DFT results

compound, space group, theory, remark, result
Sc3Nb3Ru10B4, "Amm2, no. 38", DFT (r2SCAN), -, energy above the convex hull 4 meV per atom; cohesive energy of the solid 6.55 eV per atom; electronic density of states at the Fermi level N(EF) 0.61 per eV per atom; γ_bare 28.8 mJ/(mol K²); volumetric mass density 9.02 g/cm3
Ca2Ir4Ga3Sn, "P-4m2, no. 115", DFT (r2SCAN), -, energy above the convex hull 28 meV per atom; cohesive energy of the solid 5.05 eV per atom; electronic density of states at the Fermi level N(EF) 0.40 per eV per atom; γ_bare 9.3 mJ/(mol K²); volumetric mass density 10.28 g/cm3; ΔEf with SOC -0.580 eV per atom
ordered Sn0.2Si0.8C, "I-4m2, no. 119", DFT (r2SCAN), -, lowest zone-centre optic mode frequency (negative when imaginary) 144.7 cm⁻¹; average linear CTE at room temperature 2.555 ppm/°C; heat-capacity-weighted average of the mode Grüneisen parameters at room temperature 0.740; isobaric heat capacity at room temperature 29.16 J/(mol K); absolute entropy at 298.15 K 22.04 J/(mol K)
Pr9Ga4, I4/m, DFT (r2SCAN), -, energy above the convex hull 4 meV per atom; electronic density of states at the Fermi level N(EF) 0.81 per eV per atom; γ_bare 24.7 mJ/(mol K²); volumetric mass density 6.60 g/cm3
BaVNiAs2, "I-4m2, no. 119", PBEsol+DMFT, -, electronic specific heat coefficient Cel/T 42.135 mJ/(mol K²)
La3PdGa10, "Pmmm, no. 47", DFT (r2SCAN), -, energy above the convex hull 0.0 meV per atom; cohesive energy of the solid 3.87 eV per atom; electronic density of states at the Fermi level N(EF) 0.32 per eV per atom; γ_bare 10.5 mJ/(mol K²); volumetric mass density 6.90 g/cm3
ZrCo6Al5, "Cmmm, no. 65", DFT (r2SCAN), -, energy above the convex hull 54 meV per atom; cohesive energy of the solid 4.81 eV per atom; electronic density of states at the Fermi level N(EF) 0.25 per eV per atom; γ_bare 7.1 mJ/(mol K²); volumetric mass density 6.53 g/cm3
AsTe, "P-1, no. 2", r²SCAN+rVV10, -, vibrational entropy S_vib at T = 50 K 21.0 J/(mol K); vibrational entropy S_vib at T = 100 K 42.6 J/(mol K); vibrational entropy S_vib at T = 200 K 72.0 J/(mol K); vibrational entropy S_vib at T = 298 K 90.8 J/(mol K); vibrational entropy S_vib at T = 600 K 125.0 J/(mol K); vibrational entropy S_vib at T = 1000 K 150.2 J/(mol K)
non-crystalline 88HfO2–12TeO2 (mol%), -, r²SCAN+rVV10, a learned potential made the glass, vibrational entropy at 300 K 2.51 k_B per atom; zero-point energy 66.6 meV per atom
HfTiCu4, Cmmm, DFT (r2SCAN), -, energy above the convex hull 43 meV per atom; cohesive energy of the solid 4.56 eV per atom; electronic density of states at the Fermi level N(EF) 0.27 per eV per atom; γ_bare 3.78 mJ/(mol K²); volumetric mass density 9.45 g/cm3; ΔEf with SOC -0.120 eV per atom
AuCu2, "Immm, no. 71", PET-OMAD-S (machine-learned potential), -, lowest zone-centre optic mode frequency (negative when imaginary) 117.5 cm⁻¹; average linear CTE at room temperature 15.22 ppm/°C; heat-capacity-weighted average of the mode Grüneisen parameters at room temperature 2.334; isobaric heat capacity at room temperature 74.19 J/(mol K); absolute entropy at 298.15 K 113.40 J/(mol K)
ordered In0.5Al0.5Se, "Cc, no. 9", DFT (PBEsol), -, lowest zone-centre optic mode frequency (negative when imaginary) 36.68 cm⁻¹; average linear CTE at room temperature 18.67 ppm/°C; heat-capacity-weighted average of the mode Grüneisen parameters at room temperature 0.891; isobaric heat capacity at room temperature 47.48 J/(mol K); absolute entropy at 298.15 K 83.00 J/(mol K)
Cs2NaVF6, "C2/m, no. 12", r²SCAN+U, -, isochoric heat capacity CV at T = 50 K 70 J/(mol K); isochoric heat capacity CV at T = 100 K 135 J/(mol K); isochoric heat capacity CV at T = 200 K 198 J/(mol K); isochoric heat capacity CV at T = 298 K 222 J/(mol K); isochoric heat capacity CV at T = 600 K 242 J/(mol K); isochoric heat capacity CV at T = 1000 K 247 J/(mol K)
Co2Ge, Pnma, PBEsol+DMFT, -, electronic specific heat coefficient Cel/T 18.702 mJ/(mol K²)
Sr2Rh3Sb, "P63/mmc, no. 194", DFT (r2SCAN), -, energy above the convex hull 98 meV per atom; cohesive energy of the solid 4.25 eV per atom; electronic density of states at the Fermi level N(EF) 0.58 per eV per atom; γ_bare 8.16 mJ/(mol K²); volumetric mass density 8.20 g/cm3; ΔEf with SOC -0.504 eV per atom
VWPt2, "C2/m, no. 12", PBEsol+DMFT, -, electronic specific heat coefficient Cel/T 9.388 mJ/(mol K²)